Calculated properties

r²SCAN gives PtIrO4 [P2/m] a conventional cell volume of 64.32 Å³ and a number of atoms in the cell of 6.
GGA-PBEsol gives CdSnPSb [R3m] a cell volume V (hexagonal axes) of 359.3 Å³ and a number of formula units Z of 3.
r²SCAN predicts that intermetallic HfZnGa₆ [P4/mmm] has a unit cell volume (8 atoms) of 133.9 Å³.
GGA-PBEsol predicts that Ni2ZnO4 [I41/a] has a unit cell volume of 271.1 Å³ and a number of formula units Z of 4.
rev-vdW-DF2 gives the rhenium chloride ReCl₆ [R3̄] a unit-cell volume (hexagonal axes) of 495.5 Å³ and a number of atoms in the cell of 21.
r²SCAN gives intermetallic Rh₃PdZn₄ [P4/mmm] a conventional cell volume of 107.5 Å³ and a number of formula units Z of 1.
r²SCAN gives intermetallic PrPd₃Au₂ [P6/mmm] a conventional cell volume (6 atoms) of 115.6 Å³ and a volume per atom of 19.27 Å³.
MACE-MPA-0 (machine-learned potential) predicts that Co2Ni2Cu [R3m] has a unit cell volume (hexagonal axes) of 167.3 Å³ and a number of formula units Z of 3.
r²SCAN gives NiHf₂Ge₂PS [P4/nmm] a volume of the conventional unit cell of 223.6 Å³ and a number of formula units Z of 2.
HISS predicts that intermetallic ZrAuCuAl [F4̄3m] has a unit cell volume of 265.9 Å³ and a number of formula units Z of 4.
GGA-PBE gives ZrSi₅N₈ [I4̄] a unit-cell volume of 300.4 Å³, a number of formula units Z of 2 and a volume per atom of 10.73 Å³.
Stillinger-Weber (force field) predicts that ordered CdS₀.₂₅Se₀.₇₅ [Pm] has a volume of the unit cell of 215.6 Å³ and a number of atoms in the cell of 8.
r2SCAN+rVV10 gives the magnesium mercury oxide Mg₂HgO₃ [P1̄] a cell volume of 444.6 Å³ and a number of formula units Z of 6.
HSE06 gives AgYSrSTe₂ [Cmcm] a unit cell volume of 669.8 Å³ and a number of formula units Z of 4.
GGA-PBEsol predicts that the magnesium hafnium titanium nitride Mg₃HfTi₂N₆ [C2/m] has a conventional cell volume (24 atoms) of 244.1 Å³ and a volume per atom of 10.17 Å³.
HSE06 predicts that MgGa [R-3m] has a unit cell volume (hexagonal axes) of 117.1 Å³ and a number of formula units Z of 3.
r²SCAN gives NbVCo2Sb2 [P-4m2] a conventional cell volume (6 atoms) of 102.6 Å³.
HISS predicts that the copper manganese selenide CuMn₂Se₄ [C2/m] has a cell volume V of 281.0 Å³ and a number of atoms in the cell of 14.
GGA-PBE predicts that the indium gallium aluminum arsenide InGaAlAs₃ [P3m1] has a volume of the unit cell (6 atoms) of 153.6 Å³.
PET-MAD-S 1.6 (machine-learned potential) predicts that Ba₄AsSe₃ [Pm3̄m] has a conventional cell volume of 293.8 Å³, a number of atoms in the cell of 8 and a volume per atom of 36.73 Å³.
r²SCAN predicts that the barium rhodium germanide Ba₂Rh₃Ge [R3̄m] has a volume of the conventional unit cell (hexagonal axes, 18 atoms) of 367.6 Å³ and a volume per atom of 20.42 Å³.
PET-OMAD-S (machine-learned potential) predicts that ZrW₃GeSi₇ [I4mm] has a unit cell volume (Z = 2) of 340.1 Å³.
r²SCAN gives the lithium silver carbide Li₃AgC₄ [R32] a cell volume (hexagonal axes) of 317.3 Å³, a number of formula units Z of 3 and a volume per atom of 13.22 Å³.
r2SCAN+SOC gives ZrMo2C [Cmmm] a volume of the conventional unit cell (8 atoms) of 119.8 Å³ and a volume per atom of 14.97 Å³.